Within r²SCAN, NiCu6Zn (space group P4/mmm) is found to have a unit-cell volume (Z = 1) of 91.84 Å³. Within PBE, NdNi6Cu3Zn2 (space group P63/mmc) is found to have a unit cell volume of 323.8 Å³, a number of formula units Z of 2 and a volume per atom of 13.49 Å³. Within r²SCAN, La2Cu4Zn5 (space group Fmmm) is found to have a volume of the unit cell of 773.5 Å³ and a number of atoms in the cell of 44. rhombohedral RuPd2Si4 (ruthenium palladium silicide) (space group R-3m) was studied in MACE-MPA-0 (machine-learned potential), where its unit cell volume (hexagonal axes, Z = 3) equals 323.7 Å³. Within r²SCAN, orthorhombic intermetallic HfBi (space group Cmcm) is found to have a unit cell volume (Z = 12) of 589.2 Å³. Within r²SCAN, tetragonal intermetallic Zr2FeRu (space group P4/mmm) is found to have a conventional cell volume (4 atoms) of 67.40 Å³ and a volume per atom of 16.85 Å³. Within SevenNet-l3i5 (machine-learned potential), orthorhombic intermetallic ZrAgAl (space group Amm2) is found to have a conventional cell volume of 111.3 Å³, a number of formula units Z of 2 and a volume per atom of 18.55 Å³. Within SOGGA, trigonal Mg2LaAs2 (magnesium lanthanum arsenide) (space group P-3m1) is found to have a conventional cell volume (Z = 1) of 116.9 Å³ and a volume per atom of 23.38 Å³. Within r²SCAN, monoclinic PbSn2ZnSe3S (space group Cm) is found to have a volume of the unit cell of 449.9 Å³ and a number of formula units Z of 2. cubic HgSe2 (mercury selenide) (space group Pa-3) was studied in PET-OMAD-S (machine-learned potential), where its cell volume V equals 299.9 Å³ and its number of formula units Z equals 4. hexagonal intermetallic LaPd2Ga3 (space group P6/mmm) was studied in r²SCAN, where its unit-cell volume equals 110.0 Å³, its number of formula units Z equals 1 and its volume per atom equals 18.34 Å³. Within r²SCAN, monoclinic Sr2CePuN4 (strontium cerium plutonium nitride) (space group P2/m) is found to have a cell volume V of 134.7 Å³, a number of atoms in the cell of 8 and a volume per atom of 16.84 Å³. orthorhombic BaSeBr (space group Immm) was studied in PBEsol, where its unit cell volume equals 425.8 Å³ and its number of formula units Z equals 4. monoclinic Y3Ga2Ge2 (yttrium gallium germanide) (space group C2/m) was studied in PET-OMat-S (machine-learned potential), where its volume of the unit cell equals 313.3 Å³ and its number of formula units Z equals 2. Within r2SCAN+rVV10, tetragonal MgAl2GeAs4 (space group I-4) is found to have a unit-cell volume of 376.3 Å³ and a number of formula units Z of 2. Within SevenNet-l3i5 (machine-learned potential), rhombohedral Sc2BiAlO6 (scandium bismuth aluminum oxide) (space group R3) is found to have a volume of the conventional unit cell (hexagonal axes) of 356.8 Å³, a number of atoms in the cell of 30 and a volume per atom of 11.89 Å³. hexagonal BaRh6Si4 (barium rhodium silicide) (space group P-6m2) was studied in PET-MAD-S 1.6 (machine-learned potential), where its unit cell volume (Z = 1) equals 165.6 Å³ and its volume per atom equals 15.05 Å³. Within HSE06, tetragonal Ca3PbSe4 (calcium lead selenide) (space group P4/mmm) is found to have a unit-cell volume (8 atoms) of 217.4 Å³. Within r²SCAN, hexagonal intermetallic K2Mg6Pb3 (space group P-62m) is found to have a cell volume V (Z = 1) of 338.1 Å³. Within r²SCAN, orthorhombic ErAsTe (space group Pnma) is found to have a unit cell volume of 296.5 Å³, a number of atoms in the cell of 12 and a volume per atom of 24.71 Å³. monoclinic RbAuSeTe2 (space group C2/c) was studied in PBEsol, where its volume of the conventional unit cell (20 atoms) equals 661.7 Å³. monoclinic molybdenum pentafluoride (space group C2/m) was studied in PBE+U (remark: it relaxed far from the starting structure), where its unit cell volume equals 949.4 Å³ and its number of atoms in the cell equals 48. Within PET-MAD-S 1.6 (machine-learned potential), monoclinic Sn2Si4C5Ge (space group Pm) is found to have a unit cell volume of 163.0 Å³ and a number of formula units Z of 1. Sn3Te2Se (space group P-3m1) was studied in r²SCAN, where its volume of the conventional unit cell (6 atoms) equals 183.2 Å³. Within PBE, HfTiN2 (space group Pmmn) is found to have a cell volume V of 85.81 Å³ and a number of formula units Z of 2. SrGa2GeN4 (space group Cmc21) was studied in r²SCAN, where its cell volume V (32 atoms) equals 416.3 Å³ and its volume per atom equals 13.01 Å³. trigonal intermetallic Pd2Zn3 (space group P-3m1) was studied in HSE06, where its unit cell volume (5 atoms) equals 81.48 Å³. Within rev-vdW-DF2, monoclinic Ga8ZrGe3Br32 (space group C2/m) is found to have a cell volume V of 2833 Å³ and a number of formula units Z of 2. orthorhombic BaCaV2O7 (barium calcium vanadium oxide) (space group Immm) was studied in PBE+U, where its unit cell volume equals 564.5 Å³, its number of atoms in the cell equals 44 and its volume per atom equals 12.83 Å³. monoclinic Cs3KAg2Sb2 (cesium potassium silver antimonide) (space group Pm) was studied in PET-MAD-S 1.6 (machine-learned potential), where its volume of the conventional unit cell (8 atoms) equals 320.6 Å³ and its volume per atom equals 40.07 Å³. KYb3Si5 (space group Cmcm) was studied in r2SCAN+rVV10, where its volume of the unit cell equals 801.4 Å³ and its number of atoms in the cell equals 36. Hf2ZrO6 (space group Immm) was studied in PBE, where its unit cell volume (18 atoms) equals 197.5 Å³.